[hybrid DFT (HSE06)] BeSiN₂ (Pmc2₁): minimum vertical separation between the two lowest conduction bands near the CBM (HSE06, up to 5 eV) = 2.17 eV
[DFT (PBEsol)] Cu₂GaBS₄ (I4̄): bulk elastic modulus = 104 GPa
[hybrid DFT (HSE06)] HgTcF₆ (C2/m): calculated energy band gap of an isolated layer = 3.59 eV
[r2SCAN+rVV10 with HSE06 band edges] film of Zr (0001) on Sr-terminated SrZrO₃ (010): Schottky barrier to the conduction band = 0.71 eV
[hybrid DFT (HSE06)] NaAg₃HfSe₄ (P4̄3m): calculated band gap Eg = 2.1 eV
[r2SCAN+rVV10] Si₀.₅₄N₀.₄₆ glass (2.725 g/cc) (remark: a learned potential made the glass; this method failed its lab check; its conductivities tend to be low): κAF(300 K) = 1.09 W m-1 K-1, thermal diffusivity α at 300 K = 0.564 mm²/s
[DFT (r2SCAN)] A-La₂O₃: rigidity modulus = 43 GPa, Young's modulus E = 115 GPa
[DFT (r2SCAN)] Zr₆MnAu₂ (P6̄2m): L* value = 77, a* coordinate in CIELAB color space = 4, b* (CIELAB color) = -1, CIE 1976 a,b chroma = 4
[DFT (PBEsol)] HfWO₅ (C2/m), +1% strain along [001], no Poisson relaxation (remark: doubtful): me* = 1.33 m₀
[hybrid DFT (HSE06)] ordered Mg₀.₅Zn₀.₅Se (R3m), +0.8% equibiaxial strain in (101̄0): me* = 0.16 m₀
[DFT (r2SCAN)] Zr₂GeN (P6₃/mmc), (213̄0) surface plane: E_vac − EF = 3.3 eV
[DFT (r2SCAN)] ScFeSi (Pnma): stiffness matrix element C11 = 203 GPa, stiffness matrix element C12 = 97.2 GPa, stiffness matrix element C13 = 50.7 GPa, stiffness matrix element C22 = 138 GPa, stiffness matrix element C23 = 80.8 GPa, stiffness matrix element C33 = 207 GPa
[DFT (r2SCAN)] Y₁₂Pd₆Al (Im3̄), (110) surface plane: E_vac − EF = 3.4 eV
[HISS] FeCo₆Ge (P6̄m2): calculated band gap Eg = 0.0 eV
[DFT (r2SCAN)] Ti₂Ta₂Pt₄Al₃Cu₅ (Fmm2) (remark: doubtful: the cell and its end members may not have kept one structure): ΔH_mix relative to TiTaPt₂Al₄ (Pmm2) and TiTaPt₂Cu₄ (Pmm2) = -18.06 meV/atom
[DFT (r2SCAN)] ordered Ta₀.₅Nb₂.₅Sb (P4̄m2): imaginary part of the interband dielectric function at 3 eV = 22, imaginary part of the interband dielectric function at 5 eV = 9.7
[DFT (r2SCAN)] Rb₂NaIrCl₆ (I4/m): cell volume per atom = 26 A^3/atom
[r2SCAN+rVV10] AgTeS (P1): hull distance = 98 meV/atom, cohesive energy (E_coh) = 2.89 eV/atom, mass per unit volume = 6.13 g/cm^3, E_form (SOC) = 0.032 eV/atom
[r2SCAN+SOC] arcanite (K₂SO₄), holes (remark: The holes are so heavy that they may hop rather than move in bands, which the calculation assumes): 900 K Seebeck coefficient when doped to 1e+18 carriers per cubic centimeter = 883 μV/K, 900 K Seebeck coefficient when doped to 1e+19 carriers per cubic centimeter = 685 μV/K, 900 K Seebeck coefficient when doped to 1e+20 carriers per cubic centimeter = 486 μV/K, 900 K Seebeck coefficient when doped to 1e+21 carriers per cubic centimeter = 289 μV/K
[r2SCAN+rVV10] Ba₂HBr₂F (P4̄m2): calculated band gap Eg = 4.2 eV
[r2SCAN+rVV10] amorphous Sn65Si25In10 oxide (remark: a learned potential made the glass; this method failed its lab check; its conductivities tend to be low): κAF(300 K) = 0.692 W m-1 K-1, thermal diffusivity α at 300 K = 0.300 mm²/s
[Boltzmann equation in PET-MAD, on a structure that the potential relaxed and DFT didn't] TiGeO4 (I-4m2), temperature: 300, grain: 20: average phonon thermal conductivity at 300 K from Boltzmann transport with an ML potential = 18.63 W m-1 K-1, largest eigenvalue of the κl tensor at 300 K (MLIP + BTE) = 19.66 W m-1 K-1, κL along the lowest-κ direction at 300 K (MLIP, BTE) = 16.58 W m-1 K-1, MLIP-based Boltzmann-transport lattice thermal conductivity anisotropy (highest/lowest direction) at 300 K = 1.19, κL,avg (300 K, isotopically pure, BTE, MLIP) = 18.91 W m-1 K-1, mean frequency-normalised phonon linewidth at 300 K from MLIP-based Boltzmann transport = 1.64 %
[DFT (PBEsol)] Ga3In2 (R-3m): mass per unit volume = 6.654 g/cm^3, average nearest-neighbor distance = 2.811 Å, lattice constant a = 4.435 Å, cell parameter along the c axis = 19.29 Å, mean bond length between the In site and its 6 nearest neighbours = 2.987 Å
[PET-OMat-S (machine-learned potential)] LiNi₂P₂ (I4/mmm), +3% equibiaxial strain in (001): lowest zone-centre optic mode frequency (negative when imaginary) = 124.8 cm-1